{"formula": "LuYN2", "sg": "R-3m", "xc": "r²SCAN", "conventional cell volume (hexagonal axes, 12 atoms) [Å³]": 167.6, "volume per atom [Å³]": 13.97}
{"formula": "CsCl-type CsAu", "sg": "Pm-3m", "xc": "GGA-PBEsol", "volume of the conventional unit cell (Z = 1) [Å³]": 72.06}
{"formula": "Ag2Al3", "sg": "R-3m", "xc": "EAM (force field)", "remark": "doubtful: it relaxed to a cell whose proportions differ from the given one's by over 8%", "unit cell volume (hexagonal axes) [Å³]": 249.7, "number of atoms in the cell": 15}
{"formula": "BaCaZn2In2", "sg": "P-3m1", "xc": "BEEF-vdW", "unit cell volume [Å³]": 172.2, "number of formula units Z": 1, "volume per atom [Å³]": 28.69}
{"formula": "Hf2Rh3In2", "sg": "Pn-3m", "xc": "r²SCAN", "unit-cell volume [Å³]": 260.3, "number of formula units Z": 2}
{"formula": "ZnGePAs", "sg": "R3m", "xc": "LDA", "unit-cell volume (hexagonal axes) [Å³]": 246.9, "number of formula units Z": 3, "volume per atom [Å³]": 20.58}
{"formula": "KAgO", "sg": "F-43m", "xc": "PW91", "cell volume V [Å³]": 229.2, "number of formula units Z": 4, "volume per atom [Å³]": 19.10}
{"formula": "Ru3As2", "sg": "P-3m1", "xc": "r²SCAN", "cell volume [Å³]": 76.57, "number of formula units Z": 1}
{"formula": "Mg3ZnO4", "sg": "C2/m", "xc": "PET-OMat-S (machine-learned potential)", "unit cell volume [Å³]": 156.5, "number of atoms in the cell": 16, "volume per atom [Å³]": 9.779}
{"formula": "VRu", "sg": "Imma", "xc": "GGA-PBEsol", "volume of the unit cell [Å³]": 104.7, "number of formula units Z": 4}
{"formula": "NaAgNpCl6", "sg": "P-31c", "xc": "r2SCAN+rVV10", "volume of the conventional unit cell (Z = 2) [Å³]": 468.7}
{"formula": "Sr2PtGe", "sg": "P2_1/m", "xc": "r2SCAN+rVV10", "volume of the conventional unit cell [Å³]": 224.3, "number of formula units Z": 2}
{"formula": "Mg3Sr", "sg": "Fm-3m", "xc": "GGA-PBEsol", "unit cell volume (16 atoms) [Å³]": 440.6}
{"formula": "scandium(III) telluride", "sg": "Immm", "xc": "LDA", "cell volume [Å³]": 275.9, "number of formula units Z": 2}
{"formula": "rubidium tellurite", "sg": "C2/m", "xc": "PET-OMAD-S (machine-learned potential)", "cell volume V (24 atoms) [Å³]": 561.2}
{"formula": "Co6LiZnGa4", "sg": "I4/mmm", "xc": "LDA", "cell volume V [Å³]": 263.9, "number of atoms in the cell": 24}